Within r²SCAN+rVV10, trigonal Ra3As2S8 in P-3m1 is found to have an ab-plane hole mass of 0.61 mₑ.
tetragonal Ni6Pd2Pt in P42/mnm was studied in r²SCAN, where its average atomic basin volume of nickel from Bader analysis equals 10.7 Å^3, its average atomic basin volume of palladium from Bader analysis equals 14.6 Å^3 and its average atomic basin volume of platinum from Bader analysis equals 16.8 Å^3.